First-principles data

1. triclinic Sn₂Si₂O₇ (space group P1̄, No. 2): r2SCAN shifted to the HSE06 gap direct absorption onset at α = 1 μm⁻¹ 4.16 eV, theoretical onset–gap separation (E_onset − E_gap) 0.14 eV, direct absorption onset at α = 10 μm⁻¹ 4.65 eV, absorption coefficient at 589 nm from direct transitions 0.00 per μm, maximum theoretical PV efficiency for a 0.5-micrometer-thick absorber (direct absorption only) 0.0 %
2. monoclinic SrZrP₂O₈ (space group C2/m, No. 12): r2SCAN shifted to the HSE06 gap direct absorption onset at α = 1 μm⁻¹ 6.01 eV, theoretical onset–gap separation (E_onset − E_gap) 0.10 eV, direct absorption onset at α = 10 μm⁻¹ 6.58 eV, absorption coefficient at 589 nm from direct transitions 0.00 per μm, maximum theoretical PV efficiency for a 0.5-micrometer-thick absorber (direct absorption only) 0.0 %
3. tetragonal MgBa₂S₂Cl₂ (space group I4/mmm, No. 139): r2SCAN+rVV10 shifted to the HSE06 gap direct absorption onset at α = 1 μm⁻¹ 4.49 eV, theoretical onset–gap separation (E_onset − E_gap) 0.97 eV, direct absorption onset at α = 10 μm⁻¹ 4.93 eV, absorption coefficient at 589 nm from direct transitions 0.00 per μm, maximum theoretical PV efficiency for a 0.5-micrometer-thick absorber (direct absorption only) 0.0 %
4. KCaI3 (space group Cmcm): r2SCAN+rVV10 shifted to the HSE06 gap direct absorption onset at α = 1 μm⁻¹ 5.01 eV, theoretical onset–gap separation (E_onset − E_gap) 0.39 eV, direct absorption onset at α = 10 μm⁻¹ 5.65 eV, absorption coefficient at 589 nm from direct transitions 0.00 per μm, maximum theoretical PV efficiency for a 0.5-micrometer-thick absorber (direct absorption only) 0.0 %
5. monoclinic Ni(IO₃)₂·4H₂O (space group P2₁/c, No. 14): r2SCAN+rVV10 shifted to the HSE06 gap direct absorption onset at α = 1 μm⁻¹ 5.31 eV, theoretical onset–gap separation (E_onset − E_gap) 0.38 eV, direct absorption onset at α = 10 μm⁻¹ 5.89 eV, absorption coefficient at 589 nm from direct transitions 0.00 per μm, maximum theoretical PV efficiency for a 0.5-micrometer-thick absorber (direct absorption only) 0.0 %
6. KUTiO5 (space group C2/c): r2SCAN+U shifted to the HSE06 gap direct absorption onset at α = 1 μm⁻¹ 5.13 eV, theoretical onset–gap separation (E_onset − E_gap) 1.32 eV, direct absorption onset at α = 10 μm⁻¹ 5.34 eV, absorption coefficient at 589 nm from direct transitions 0.00 per μm, maximum theoretical PV efficiency for a 0.5-micrometer-thick absorber (direct absorption only) 0.0 %
7. Sr2GdTaO6 (space group P21/c): r2SCAN shifted to the HSE06 gap direct absorption onset at α = 1 μm⁻¹ 5.47 eV, theoretical onset–gap separation (E_onset − E_gap) 0.18 eV, direct absorption onset at α = 10 μm⁻¹ 5.93 eV, absorption coefficient at 589 nm from direct transitions 0.00 per μm, maximum theoretical PV efficiency for a 0.5-micrometer-thick absorber (direct absorption only) 0.0 %
8. Na3ScU2N6 (space group C2/m): r2SCAN shifted to the HSE06 gap direct absorption onset at α = 1 μm⁻¹ 2.89 eV, theoretical onset–gap separation (E_onset − E_gap) 0.27 eV, direct absorption onset at α = 10 μm⁻¹ 3.26 eV, absorption coefficient at 589 nm from direct transitions 0.00 per μm, maximum theoretical PV efficiency for a 0.5-micrometer-thick absorber (direct absorption only) 5.3 %
9. triclinic C₃₀H₃₄Co₂N₄O₈ (space group P1̄, No. 2): r2SCAN+rVV10 shifted to the HSE06 gap direct absorption onset at α = 1 μm⁻¹ 3.75 eV, theoretical onset–gap separation (E_onset − E_gap) 0.04 eV, absorption coefficient at 589 nm from direct transitions 0.00 per μm, maximum theoretical PV efficiency for a 0.5-micrometer-thick absorber (direct absorption only) 0.3 %
10. Sr3Ga2HfO8 (space group P-3m1): r2SCAN shifted to the HSE06 gap direct absorption onset at α = 1 μm⁻¹ 5.19 eV, theoretical onset–gap separation (E_onset − E_gap) 0.06 eV, direct absorption onset at α = 10 μm⁻¹ 6.18 eV, absorption coefficient at 589 nm from direct transitions 0.00 per μm, maximum theoretical PV efficiency for a 0.5-micrometer-thick absorber (direct absorption only) 0.0 %
11. monoclinic C₂₀H₁₇O₂P (space group Cc, No. 9): r2SCAN+rVV10 shifted to the HSE06 gap direct absorption onset at α = 1 μm⁻¹ 4.53 eV, theoretical onset–gap separation (E_onset − E_gap) 0.24 eV, direct absorption onset at α = 10 μm⁻¹ 4.60 eV, absorption coefficient at 589 nm from direct transitions 0.00 per μm, maximum theoretical PV efficiency for a 0.5-micrometer-thick absorber (direct absorption only) 0.0 %
12. triclinic Al₂MgCa₂Si₃O₁₂ (space group P1̄, No. 2): r2SCAN shifted to the HSE06 gap direct absorption onset at α = 1 μm⁻¹ 7.05 eV, theoretical onset–gap separation (E_onset − E_gap) 0.14 eV, direct absorption onset at α = 10 μm⁻¹ 8.07 eV, absorption coefficient at 589 nm from direct transitions 0.00 per μm, maximum theoretical PV efficiency for a 0.5-micrometer-thick absorber (direct absorption only) 0.0 %
13. Sr4CoMn2O9 (space group P1): r2SCAN+U shifted to the HSE06 gap direct absorption onset at α = 1 μm⁻¹ 3.76 eV, theoretical onset–gap separation (E_onset − E_gap) 0.23 eV, direct absorption onset at α = 10 μm⁻¹ 4.42 eV, absorption coefficient at 589 nm from direct transitions 0.00 per μm, maximum theoretical PV efficiency for a 0.5-micrometer-thick absorber (direct absorption only) 0.5 %
14. rhombohedral SnAg₂CaBr₆ (space group R3̄, No. 148): r2SCAN+rVV10 shifted to the HSE06 gap direct absorption onset at α = 1 μm⁻¹ 3.83 eV, theoretical onset–gap separation (E_onset − E_gap) 0.13 eV, direct absorption onset at α = 10 μm⁻¹ 3.92 eV, absorption coefficient at 589 nm from direct transitions 0.00 per μm, maximum theoretical PV efficiency for a 0.5-micrometer-thick absorber (direct absorption only) 0.2 %
15. K5VO4F2 (space group Amm2): r2SCAN shifted to the HSE06 gap direct absorption onset at α = 1 μm⁻¹ 5.59 eV, theoretical onset–gap separation (E_onset − E_gap) 0.01 eV, direct absorption onset at α = 10 μm⁻¹ 5.63 eV, absorption coefficient at 589 nm from direct transitions 0.00 per μm, maximum theoretical PV efficiency for a 0.5-micrometer-thick absorber (direct absorption only) 0.0 %
16. orthorhombic NiLi₂Br₄ (space group Cmmm, No. 65): r2SCAN+U shifted to the HSE06 gap direct absorption onset at α = 1 μm⁻¹ 3.80 eV, theoretical onset–gap separation (E_onset − E_gap) 0.20 eV, direct absorption onset at α = 10 μm⁻¹ 4.05 eV, absorption coefficient at 589 nm from direct transitions 0.00 per μm, maximum theoretical PV efficiency for a 0.5-micrometer-thick absorber (direct absorption only) 0.2 %
17. triclinic VBiBaO₅ (space group P1̄, No. 2): r2SCAN shifted to the HSE06 gap direct absorption onset at α = 1 μm⁻¹ 4.32 eV, theoretical onset–gap separation (E_onset − E_gap) 0.17 eV, direct absorption onset at α = 10 μm⁻¹ 4.58 eV, absorption coefficient at 589 nm from direct transitions 0.00 per μm, maximum theoretical PV efficiency for a 0.5-micrometer-thick absorber (direct absorption only) 0.0 %
18. monoclinic Mo₃ZrNa₂O₁₂ (space group C2/c, No. 15): r2SCAN shifted to the HSE06 gap direct absorption onset at α = 1 μm⁻¹ 4.25 eV, theoretical onset–gap separation (E_onset − E_gap) 0.07 eV, direct absorption onset at α = 10 μm⁻¹ 4.68 eV, absorption coefficient at 589 nm from direct transitions 0.00 per μm, maximum theoretical PV efficiency for a 0.5-micrometer-thick absorber (direct absorption only) 0.0 %
19. triclinic C₁₀H₁₄CdN₄O₄ (space group P1̄, No. 2): r2SCAN+rVV10 shifted to the HSE06 gap direct absorption onset at α = 1 μm⁻¹ 6.02 eV, theoretical onset–gap separation (E_onset − E_gap) 0.03 eV, direct absorption onset at α = 10 μm⁻¹ 6.24 eV, absorption coefficient at 589 nm from direct transitions 0.00 per μm, maximum theoretical PV efficiency for a 0.5-micrometer-thick absorber (direct absorption only) 0.0 %
20. rhombohedral Ce₃CmZr₄O₁₄ (space group R3̄m, No. 166): r2SCAN+U shifted to the HSE06 gap direct absorption onset at α = 1 μm⁻¹ 3.43 eV, theoretical onset–gap separation (E_onset − E_gap) 0.35 eV, direct absorption onset at α = 10 μm⁻¹ 6.49 eV, absorption coefficient at 589 nm from direct transitions 0.00 per μm, maximum theoretical PV efficiency for a 0.5-micrometer-thick absorber (direct absorption only) 1.5 %
21. monoclinic C₈H₁₃I₂NO (space group P2₁, No. 4): r2SCAN+rVV10 shifted to the HSE06 gap direct absorption onset at α = 1 μm⁻¹ 3.54 eV, theoretical onset–gap separation (E_onset − E_gap) 0.01 eV, direct absorption onset at α = 10 μm⁻¹ 4.23 eV, absorption coefficient at 589 nm from direct transitions 0.00 per μm, maximum theoretical PV efficiency for a 0.5-micrometer-thick absorber (direct absorption only) 1.1 %
22. CsLaIn2Cl6 (space group R3): r2SCAN+rVV10 shifted to the HSE06 gap direct absorption onset at α = 1 μm⁻¹ 4.40 eV, theoretical onset–gap separation (E_onset − E_gap) 0.14 eV, direct absorption onset at α = 10 μm⁻¹ 4.58 eV, absorption coefficient at 589 nm from direct transitions 0.00 per μm, maximum theoretical PV efficiency for a 0.5-micrometer-thick absorber (direct absorption only) 0.0 %
23. rhombohedral DyCsS₂ (space group R3̄m, No. 166): r2SCAN+rVV10 shifted to the HSE06 gap (remark: 4f levels left out) direct absorption onset at α = 1 μm⁻¹ 3.62 eV, theoretical onset–gap separation (E_onset − E_gap) 0.63 eV, direct absorption onset at α = 10 μm⁻¹ 3.77 eV, absorption coefficient at 589 nm from direct transitions 0.00 per μm, maximum theoretical PV efficiency for a 0.5-micrometer-thick absorber (direct absorption only) 0.6 %
24. RaPdF6 (space group R-3m): r2SCAN shifted to the HSE06 gap direct absorption onset at α = 1 μm⁻¹ 4.59 eV, theoretical onset–gap separation (E_onset − E_gap) 0.24 eV, direct absorption onset at α = 10 μm⁻¹ 5.97 eV, absorption coefficient at 589 nm from direct transitions 0.00 per μm, maximum theoretical PV efficiency for a 0.5-micrometer-thick absorber (direct absorption only) 0.0 %